* Cu<sub>3</sub>GeS<sub>4</sub> (I-42m): r2SCAN+rVV10 lowest optical vibration at Γ 89 cm⁻¹, highest vibration at Γ, without the longitudinal shift 369 cm⁻¹
* Ti<sub>3</sub>N<sub>5</sub> (P4/mmm): PBEsol lowest optical vibration at Γ 155 cm⁻¹, highest vibration at Γ, without the longitudinal shift 2064 cm⁻¹, root-mean-square frequency of the vibrations 564 cm⁻¹
* K<sub>2</sub>Mg<sub>3</sub>Te<sub>4</sub> (C222): r2SCAN+rVV10 lowest optical vibration at Γ 51 cm⁻¹, highest vibration at Γ, with the longitudinal shift 325 cm⁻¹, mean frequency of the polar vibrations 79 cm⁻¹